Q: What does r²SCAN give for HfZrCuSi₄ (space group No. 63)?
A: The ω_p is 3.42 eV, the √⟨v_F²⟩ is 5.36 ×10⁵ m/s, the ρ_0λ product is 24.3 ×10⁻¹⁶ Ω m², the lowest free-carrier plasma energy is 2.02 eV, the ω_p,max is 4.12 eV and the product of bulk resistivity and mean free path (ρ_0λ) along the optimal axis is 17.1 ×10⁻¹⁶ Ω m².

Task: estimate the r²SCAN result for CoNi₃Ga₄ (space group No. 139).
Answer: ω_p 5.35 eV, √⟨v_F²⟩ 6.52 ×10⁵ m/s, ρ_0λ product 11.9 ×10⁻¹⁶ Ω m², lowest free-carrier plasma energy 3.81 eV, ω_p,max 5.97 eV and product of bulk resistivity and mean free path (ρ_0λ) along the optimal axis 9.56 ×10⁻¹⁶ Ω m²